First-principles data

Pb₂Si₂CGe₃ in Cm / LDA / unit cell volume (16 atoms) 343.4 Å³ / volume per atom 21.46 Å³
Mo₃Fe₈Ru in P3m1 / r2SCAN / unit cell volume 154.8 Å³ / number of atoms in the cell 12